First-principles data

According to r2SCAN meta-GGA, MgNiGe (Pnma) has a plasma energy of 4.6 eV, a root mean square Fermi speed of 0.56 ×10⁶ m/s, a states of both spins at Fermi level of 0.38 per eV per atom, an electron phonon coupling lambda of 0.35, a transport electron phonon coupling of 0.33 and a phonon energy below which half of the transport coupling lies of 14 meV.

According to r2SCAN meta-GGA, NdAlH6 (R-3m) has a volume of 9.2 Å³ per atom.